Calculations on MgHfIrCu (F-43m) with DFT-r2SCAN yield a cell volume per atom of 16.0 Å³ per atom.
Calculations on Fm-3m Pb(110) on Pbcm PbO(100) with r²SCAN+rVV10 (remark: this method failed a lab check: work of separation) yield a W_sep of 0.353 J/m².
Calculations on BaSr5O6 (C2/m) with DFT-r2SCAN yield a phonon cutoff frequency of 463 1/cm, a zone-center wavenumber νLO of the highest longitudinal mode of 463 1/cm, a phonon band center of 210 1/cm, an equivalent Debye temperature for the first phonon frequency moment of 403 K, a largest phonon band gap of 0 1/cm and a zero-point energy of 39.1 meV per atom.
Calculations on Sm3AuO6 (P-1) with DFT-r2SCAN yield a minimum Au–O interatomic distance of 2.00 angstrom and a minimum Sm–O interatomic distance of 2.27 angstrom.
Calculations on Hf2NiN (Cmcm) with DFT-r2SCAN yield a cell volume per atom of 13.8 Å³ per atom.
With DFT-r2SCAN, we obtain for FrV2S4 (Pnnm) a mean net atomic charge of Fr from Bader analysis of 0.83 e, a mean net atomic charge of V from Bader analysis of 1.51 e and a mean net atomic charge of S from Bader analysis of -0.96 e.
Calculations on a bismuth-on-selenium antisite defect in orthorhombic Bi2Se3 (on the 4c site with fractional coordinates (0.22, 0.25, 0.3)) with r²SCAN+rVV10 with HSE06 band edges (remark: further charges may be stable) yield a zero-phonon line for hole capture in charge state -1 of 0.83 eV, a relaxation energy for hole capture in charge state -1 of 0.26 eV, a mean phonon energy of the q → q + 1 hole-capture transition with q = -1 of 12 meV, a Huang–Rhys factor (lower bound) for hole capture in the -1 charge state of 21.2, a classical NMP hole-capture barrier (initial charge state -1) of 0.32 eV and an emission peak energy for radiative hole capture in charge state -1 of 0.57 eV.
Calculations on hole-type charge carriers in K2YF5 (Pnma) with HSE06 with spin–orbit coupling (remark: The holes are so heavy that they may hop rather than move in bands, which the calculation assumes) yield an absolute Seebeck coefficient S(T = 900 K) at doping level N = 1e+18 cm⁻³ of 871 μV/K, an absolute Seebeck coefficient S(T = 900 K) at doping level N = 1e+19 cm⁻³ of 673 μV/K, an absolute Seebeck coefficient S(T = 900 K) at doping level N = 1e+20 cm⁻³ of 474 μV/K and an absolute Seebeck coefficient S(T = 900 K) at doping level N = 1e+21 cm⁻³ of 276 μV/K.
With r²SCAN+rVV10, we obtain for C3H4BrN3O3Pb (Pna21) an electric field gradient Vzz at Pb of -6.99 ×10²¹ V/m², a η of the EFG at Pb of 0.72, an electric field gradient Vzz at Br of 8.64 ×10²¹ V/m², a η of the EFG at Br of 0.82, a magnitude of the Br quadrupole coupling constant of 64.5 MHz and a highest Br NQR frequency of 35.7 MHz.
With DFT-r2SCAN, we obtain for SrCaNd2Co4 (Pm) (remark: 4f moments left out) a maximum local magnetic moment of 1.63 μ_B, a saturation magnetization of 0.00 T, an abs(P(EF)) of 0.00 % and a magnetic energy difference ΔE = E_other − EFM (lowest-energy other order) of -20 meV per magnetic atom.
Calculations on Co7Pt6 (R-3m) with DFT-r2SCAN yield a logarithmic derivative of the magnetic moment with respect to volume of 0.32 and a K of 228 GPa.
Calculations on ScRhAl (P-62m) with DFT-r2SCAN yield a minimum Rh–Al interatomic distance of 2.54 angstrom and a minimum Sc–Rh interatomic distance of 2.80 angstrom.